Calculated properties

compound & space group & functional & result \\
\hline
β-WB & Cmcm & HSE06 & conventional cell volume (8 atoms) 82.19 Å³ \\
Pb3SnRu2O9 & #123 & PBEsol & conventional cell volume 189.7 Å³; number of formula units Z 1 \\